First-principles data

r2SCAN meta-GGA run on Mg3Hf2NbN6 (C2/m) finished: EFG Vzz (Hf) = 2.19 ×10²¹ V/m², hafnium electric field gradient (EFG) asymmetry parameter = 0.61, Hf quadrupolar coupling constant CQ (absolute value) = 179 MHz, highest nuclear quadrupole resonance frequency of hafnium = 36.8 MHz, EFG Vzz (Nb) = 2.91 ×10²¹ V/m², niobium electric field gradient (EFG) asymmetry parameter = 0.27
r2SCAN meta-GGA run on SrLa2In9 (P4/mmm) finished: ε2^inter(0.5 eV) = 47, ε2^inter(0.75 eV) = 49, ε2^inter(1 eV) = 53, ε2^inter(1.25 eV) = 44, ε2^inter(1.5 eV) = 38, ε2^inter(2 eV) = 18